First-principles data

tetragonal TaVO$_{5}$ (tantalum vanadium oxide) in #85 / r2SCAN+U+rVV10 / net magnetic moment: 0.00 μB/atom
tetragonal Cu$_{6}$NbVSe$_{8}$ (copper niobium vanadium selenide) in #111 / DFT (r2SCAN) / electron Frohlich coupling: 0.185 / electron polaron binding: 5.1 meV / electron polaron mass: 1.8 m_e / hole Frohlich coupling: 0.117 / hole polaron binding: 3.2 meV / hole polaron mass: 0.69 m_e